Simulation summary

Q: What does HSE06 + SOC give for conduction-band electrons in Na₄P₂S₆ in C2/m, #12?
A: The maximum PF/τ at 300 K with a Seebeck coefficient of at least 100 μV/K in magnitude is 4.1 ×10¹⁰ W/(m K² s).